We ran WC on ZnAu2Sn [Fm-3m] and found that its N(E) within ~0.2 eV of EF is 0.401 states/eV per atom and its Fermi-surface average of vF is 11.27 10⁵ m/s. We ran r2SCAN+SOC on C11H11IN4O [P-1] and found that its electronic band gap at the r2SCAN+SOC level is 1.69 eV. When Ba2Pd6AgB [R-3m] is calculated with r2SCAN meta-GGA (remark: metallic, and in good metals electrons carry most of the heat), the bulk/shear modulus ratio is 2.82, the longitudinal speed of sound is 3.78 km/s, the vt is 1.85 km/s, the average sound velocity is 2.08 km/s, the θ_Debye is 228 K and the κph,min is 0.56 W/(m K). When Pu3Pd4 [R-3] is calculated with r2SCAN meta-GGA, the heat of formation is -0.6 eV atom⁻¹. We ran r2SCAN+rVV10 with HSE06 band edges on RhSF [P3m1] and found that its Fermi-level limit for hole doping measured upward from the top of the valence band is -0.30 eV and its n-type doping limit below the CBM is -0.64 eV. When MgCrP4O12 [C2/c] is calculated with r2SCAN+U, the V/N is 12 Å³/atom. When Hf7TiO16 [P1] is calculated with r2SCAN meta-GGA, the 1D RMS atomic displacement (O, 0 K) is 5.2 pm, the 1D RMS atomic displacement (O, 300 K) is 7.0 pm, the 1D RMS atomic displacement (Ti, 0 K) is 4.0 pm, the 1D RMS atomic displacement (Ti, 300 K) is 6.7 pm, the 1D RMS atomic displacement (Hf, 0 K) is 2.7 pm and the 1D RMS atomic displacement (Hf, 300 K) is 5.4 pm. We ran HSE06 hybrid DFT on CrFe3As4 [Pm] and found that its calculated band-gap energy is 0.0 eV. We ran r2SCAN meta-GGA on a neutral Zn vacancy (V_{Zn}) in Ba2Zn2As2O [P6_3/mmc] (Zn-rich) and found that its formation energy before relaxation is 2.90 eV and its Δμ_tot is 0.0 μ_B. We ran r2SCAN meta-GGA on niobium tin carbide [C2/m] and found that its lightness (L*) is 74, its colour parameter a* is 1, its b* coordinate in CIELAB colour space is 0.00 and its C* (CIELAB color) is 1. We ran r2SCAN meta-GGA on LuZrO3F [R-3m] and found that its V/N is 12 Å³/atom. We ran r2SCAN meta-GGA on LaMg11Pt [C2/m] and found that its average Bader charge of La is 1.09 e and its average Bader charge of Pt is -6.37 e.